Computed values

Ca2Cu4GeSi in P-3m1 by r²SCAN => energy above hull 54 meV/atom, cohesive energy 3.86 eV/atom, states at Fermi level 0.30 per eV per atom, unenhanced Sommerfeld coefficient 5.68 mJ/(mol K²), density 5.00 g/cm³
Sr5Ni2Sb in I4/mcm by r²SCAN => energy above hull 100 meV/atom, cohesive energy 2.93 eV/atom, states at Fermi level 0.67 per eV per atom, unenhanced Sommerfeld coefficient 12.56 mJ/(mol K²), density 4.34 g/cm³, formation energy with spin-orbit coupling -0.326 eV/atom
BiTi in P2_13 by PBEsol+DMFT => electronic heat capacity coefficient γ 4.282 mJ/(mol K²)
Co3GeNiSi3 in R3 by PBEsol+DMFT => electronic heat capacity coefficient γ 9.072 mJ/(mol K²)
β-Al2O5Ti by harmonic phonons in HSE06 (as a correction to r2SCAN's) => vibrational entropy at 298 K by HSE06 104.0 J/(mol K), harmonic heat capacity at 298 K by HSE06 133.6 J/(mol K), ratio of the lowest phonon gap's upper edge to its lower (1 if there is no gap) by HSE06 1, highest phonon at Γ without the LO shift by HSE06 907 cm⁻¹, most imaginary phonon (negative, or 0 if there is none) by HSE06 0 cm⁻¹, lowest optical phonon at Γ (negative if imaginary) by HSE06 162 cm⁻¹; vs experiment: standard entropy 109.6 J/(mol K) (rhomb, 298 K), heat capacity 136.4 J/(mol K) (298 K)
Ca4PtN in C2/c by r²SCAN => energy above hull 93 meV/atom, cohesive energy 3.90 eV/atom, states at Fermi level 0.40 per eV per atom, unenhanced Sommerfeld coefficient 5.58 mJ/(mol K²), density 4.15 g/cm³, formation energy with spin-orbit coupling -0.747 eV/atom
LuNNiSi in P4/nmm by r²SCAN => lowest optical phonon at the zone centre (negative if imaginary) 91.07 cm⁻¹, mean linear thermal expansion coefficient at 300 K 9.242 10⁻⁶/K, mean Grüneisen parameter at 300 K 1.742, heat capacity at constant pressure at 300 K 84.04 J/(mol K), entropy at 298.15 K 94.72 J/(mol K)
Cu3Pd in I4/mmm by r²SCAN => energy above hull 12 meV/atom, cohesive energy 4.04 eV/atom, states at Fermi level 0.31 per eV per atom, unenhanced Sommerfeld coefficient 2.92 mJ/(mol K²), density 9.95 g/cm³; vs experiment: Cu3Pd (Fm-3m): Sommerfeld coefficient 3.08 mJ/(mol K²) (disordered)
FeIr3 in P4/mmm, +3.6% (110) biaxial strain by PBEsol+DMFT => electronic heat capacity coefficient γ 19.756 mJ/(mol K²)
Ag7F12Zn in R-3 by r²SCAN => isochoric heat capacity (50 K) 172 J/(mol K), isochoric heat capacity (100 K) 306 J/(mol K), isochoric heat capacity (200 K) 424 J/(mol K), isochoric heat capacity (298 K) 460 J/(mol K), isochoric heat capacity (600 K) 488 J/(mol K), isochoric heat capacity (1000 K) 496 J/(mol K)
Zr3TiO in Pm-3m by PBEsol+DMFT => electronic heat capacity coefficient γ 11.160 mJ/(mol K²)
Au2Pd(11-20) slab in R-3m, thickness t = 7.1 Å by PBEsol+DMFT (remark: doubtful: the k-mesh, or the interpolation on it, may be too coarse) => electronic heat capacity coefficient γ 2.910 mJ/(mol K²)